Computed values

Li3CaC2 (P-1) | r²SCAN | unit-cell volume 193.0 Å³ | number of formula units Z 2
chromium aluminium carbide MAX phase (P6_3/mmc) | PBE | cell volume V (Z = 2) 89.28 Å³
Mg2IrGa (P63/mmc) | r²SCAN | volume of the unit cell 139.0 Å³ | number of formula units Z 2
LaTlS2 (R-3m) | HISS | unit cell volume (hexagonal axes) 351.3 Å³ | number of atoms in the cell 12 | volume per atom 29.28 Å³
SnGeSi4 (Imm2) | PBEsol | volume of the conventional unit cell (Z = 2) 271.0 Å³
Be8Al8VSi7N24 (P1) | r²SCAN | unit-cell volume (Z = 1) 437.3 Å³ | volume per atom 9.110 Å³
NbPt5Si (P4/mmm) | PBEsol | cell volume V 107.4 Å³ | number of formula units Z 1 | volume per atom 15.34 Å³
HfPtAl (P-62c) | r²SCAN | unit cell volume (Z = 6) 312.7 Å³ | volume per atom 17.37 Å³
In2S3 (R-3c) | WC | cell volume V (hexagonal axes, 30 atoms) 674.9 Å³ | volume per atom 22.50 Å³
MoRu2Co (P4/mmm) | TM | conventional cell volume 52.56 Å³ | number of atoms in the cell 4 | volume per atom 13.14 Å³
MgZnNa2F6 (Fm-3m) | vdW-DF3-opt1 | cell volume V 490.3 Å³ | number of formula units Z 4
β-cristobalite silicon(IV) oxide (I-42d) | PBEsol | volume of the conventional unit cell (12 atoms) 183.9 Å³
Sc3VRu4 (R-3m) | SevenNet-0 (machine-learned potential) | volume of the unit cell (hexagonal axes, Z = 3) 375.4 Å³ | volume per atom 15.64 Å³
Cu2In3 (P-3m1) | PBEsol+D3(BJ) | unit cell volume (Z = 1) 90.09 Å³
RbPSe6 (Pca2_1) | HSE06 | volume of the unit cell (Z = 4) 1019 Å³
HfVN3 (P6_3/mmc) | r²SCAN | unit cell volume 112.4 Å³ | number of atoms in the cell 10 | volume per atom 11.24 Å³
Mo3Ti4N7 (C2/m) | WC | cell volume (Z = 2) 270.7 Å³
ordered Sn0.5Ge0.5O2 (Pbcn) | r2SCAN+rVV10 | volume of the conventional unit cell 251.5 Å³ | number of atoms in the cell 24
VMoSi4 (Cmme) | LDA | cell volume V (Z = 4) 304.4 Å³
SbGa4P3As2 (R3m) | GFN1-xTB (tight binding) | unit cell volume (hexagonal axes) 721.2 Å³ | number of formula units Z 3
open-framework Si (Si24) (Cmcm) | SevenNet-l3i5 (machine-learned potential) | cell volume V (24 atoms) 527.8 Å³
Nd2PdPb (Pmn2_1) | r²SCAN | unit-cell volume 225.1 Å³ | number of atoms in the cell 8 | volume per atom 28.14 Å³
Ta2W3Si10 (Cccm) | r²SCAN | unit cell volume 826.8 Å³ | number of atoms in the cell 60
MoRu2Ni2 (Fmm2) | MACE-MPA-0 (machine-learned potential) | conventional cell volume (Z = 4) 264.0 Å³ | volume per atom 13.20 Å³
Mg2MoN2Br (P-6m2) | LDA | cell volume (Z = 1) 82.51 Å³
PtCo3GeSi3 (Pm) | PBE | cell volume V 104.0 Å³ | number of formula units Z 1
Li2MnI4 (Cmmm) | r2SCAN+rVV10 | unit cell volume 415.8 Å³ | number of formula units Z 2
ScInTe3 (P3m1) | PBE+D3(BJ) | volume of the unit cell 167.7 Å³ | number of atoms in the cell 5
Rb4Re2O9 (C2/c) | r2SCAN0 | unit cell volume (Z = 4) 1112 Å³ | volume per atom 18.54 Å³
Ba2SrRhSe6 (Fm-3m) | r²SCAN | cell volume V (Z = 4) 1194 Å³
yttrium orthoniobate (YNbO4) (P-4m2) | revPBE | cell volume 72.64 Å³ | number of formula units Z 1 | volume per atom 12.11 Å³
Li3LaP2 (P-3m1) | PET-MAD-S 1.6+D3(BJ) (machine-learned potential) | unit cell volume 103.9 Å³ | number of formula units Z 1